formula	space group	theory	result
Tc3Sb3As4	Im-3m	r2SCAN+rVV10	cell volume 742.4 Å³; number of atoms in the cell 40; volume per atom 18.56 Å³
HfTa2N3	P-3m1	SevenNet-0 (machine-learned potential)	cell volume 66.62 Å³; number of atoms in the cell 6
CO2	Ima2	MACE-MPA-0 (machine-learned potential)	cell volume 230.2 Å³; number of formula units Z 8
MoBe2C2	P6_3/mmc	r²SCAN	cell volume 80.70 Å³; number of formula units Z 2